{"formula": "Ta9VO25", "sg": "I-4", "case": "Cl on O's site, site 8g at 0.06 0.43 0.49", "xc": "HSE06 hybrid DFT", "(+/0) donor level above the valence band [eV]": 2.55, "(+/0) donor level below the conduction band [eV]": 1.49, "(0/−) acceptor level above the valence band [eV]": 4.00, "(0/−) acceptor level below the conduction band [eV]": 0.05}
{"formula": "BaCeCl₄", "sg": "C2/c", "xc": "r²SCAN+U", "remark": "Two compounds that might be among its lowest competing phases, Ba9Ce6Cl34 (structure by analogy, space group I4/m, with 49 atoms in its primitive cell) and Ba8Ce7Cl34 (structure by analogy, space group I4/m, with 49 atoms in its primitive cell), went uncalculated, so the energy above the hull may be too low", "energy above the convex hull [meV atom⁻¹]": 16}
{"formula": "cubic CaF₂(110)/rhombohedral RbPrSe₂(101̄4), lattice match 3", "xc": "r²SCAN+rVV10", "work of separation W_sep [J/m^2]": 0.583, "shortest interatomic distance across the interface [Å]": 2.35, "interface dipole potential [eV]": -1.03}
{"formula": "Mg5Pd", "sg": "P-62m", "xc": "r2SCAN meta-GGA", "number of electrons outside the atoms per formula unit": 2.12}